Simulation summary

According to r2SCAN+D3(BJ), a neutral hafnium-site vacancy (next to 4 S and 2 Se) in Hf₃TiS₂Se₆ (C2/m) (36-atom host supercell, chemical potentials taken from the elemental phases) has a defect formation energy of 8.5 eV. According to r2SCAN, Ba₂PtIrO₆ (C2/m) has a shortest Ir–O bond length of 1.91 Å, a shortest Pt–O bond length of 1.99 Å and a shortest Ba–O bond length of 2.64 Å. According to r2SCAN-L, Ca2Ni4InSb3 (C222) has a mean density of states in a window of roughly ±0.4 eV centred on EF of 0.558 states/eV per atom. According to r2SCAN, Li₄SmY₃S₈ (R3̄m) has a ΔE_hull of 2 meV/atom and a mass density of 3.52 g/cm³. According to PBEsol, the (112) surface of MgIrH2 (P4/mmm) (remark: perhaps lowered by a distortion) has a surface energy σ of 1.2 J m⁻². According to r2SCAN, YSc3C2Se2 (P3m1) has a resistivity–mean free path product along the worst axis of 481 ×10⁻¹⁶ Ω m². According to r2SCAN+rVV10, WRh₃As₅ (P2₁/m) has a cell volume per atom of 17 Å³/atom. At the r2SCAN level, PaPt₅ (F4̄3m) shows an interband ε2 at 0.5 eV of 54, an interband ε2 at 0.75 eV of 36, an interband ε2 at 1 eV of 53, an interband ε2 at 1.25 eV of 54, an interband ε2 at 1.5 eV of 47 and an interband ε2 at 2 eV of 37. According to rSCAN, BiTe (P63/mmc) (remark: doubtful) has a mean density of states in a window of roughly ±0.2 eV centred on EF of 0.825 states/eV per atom and an energy relative to the rock-salt phase of 180.2 meV/atom. According to r2SCAN+rVV10, PdGe₃Te₄ (Imm2) has a CIE 1976 lightness of 88, a redness (a*) of 0.00, a color parameter b* of 0.00 and a chroma C* of 0.00. At the r2SCAN+rVV10 level, TlYZnSe₃ (Cmcm) shows a splitting of the top two valence bands of 0.29 eV. According to optB88-vdW, TaTi₂C (P6₃/mmc) (fixed TaMo₂C cell) has a computed band gap Eg of 0.0 eV. According to r2SCAN, Sc₁₃Mg₂ (P1̄) has a formation energy from the elements of 0.1 eV per atom. At the r2SCAN+rVV10 level, Ti2Co2SiGe (Pm) (Pm order with 58% unlike pairs) shows a computed band gap Eg of 0.0 eV. At the PBEsol level, Ba4SbBiO (I4mm) shows a lowest optical phonon frequency at Γ (imaginary shown as negative) of 45.48 cm⁻¹. At the r2SCAN level, NaBa₂OsO₆ (Fm3̄m) shows an average QTAIM charge of Na of 0.87 e, an average QTAIM charge of Ba of 1.62 e, an average QTAIM charge of Os of 2.74 e and an average QTAIM charge of O of -1.14 e.